{"formula": "tetragonal TiNb4O5", "sg": "P4/mmm", "case": "spin-orbit: if heavy", "xc": "isotropic Eliashberg theory in r2SCAN", "Tc (iso. Eliashberg, r2SCAN, incl. any SOC correction) [K]": 0.9}